1. Mg2Zr2Al in I4/mmm: r²SCAN lowest optical phonon at the zone centre (negative if imaginary) 105.3 cm⁻¹
2. orthorhombic Cs2HgClBr3 in Immm, No. 71: GGA-PBEsol lowest optical phonon at the zone centre (negative if imaginary) 29.07 cm⁻¹, mean electronic relative permittivity 3.800, long-wavelength refractive index (mean over directions) 1.950
3. cubic IrPdCuGa in F-43m, No. 216, at 10 GPa: HSE12s lowest optical phonon at the zone centre (negative if imaginary) 171.7 cm⁻¹
4. monoclinic MoAu in P2_1/m, No. 11: GGA-PBEsol lowest optical phonon at the zone centre (negative if imaginary) 69.54 cm⁻¹
5. orthorhombic LaPdMgGa2 in F222, No. 22: r²SCAN lowest optical phonon at the zone centre (negative if imaginary) 74.62 cm⁻¹
6. fluorite CeO2, +1.6% uniaxial strain along [110]: r²SCAN lowest optical phonon at the zone centre (negative if imaginary) 260.7 cm⁻¹, mean lattice thermal conductivity at 300 K 12.97 W/(m K), mean lattice thermal conductivity at 300 K with a single isotope of each element 12.98 W/(m K); vs experiment: unstrained CeO2 (Fm-3m): thermal conductivity = 11.5 W/(m K) (ceramic, 310.9 K, bulk density 6.20 g/cm3)
7. orthorhombic NiSi in Pnma, No. 62, +2% biaxial strain in the (100) plane, other dimensions held: r²SCAN lowest optical phonon at the zone centre (negative if imaginary) 147.6 cm⁻¹
8. trigonal YAlN2 in P3m1, No. 156, -1.5% biaxial strain in the (10-10) plane: GGA-PBEsol lowest optical phonon at the zone centre (negative if imaginary) 171.6 cm⁻¹, mean lattice thermal conductivity at 300 K 22.09 W/(m K), lattice thermal conductivity across the c axis at 300 K 23.73 W/(m K), lattice thermal conductivity along the c axis at 300 K 18.80 W/(m K), mean lattice thermal conductivity at 300 K with a single isotope of each element 22.10 W/(m K)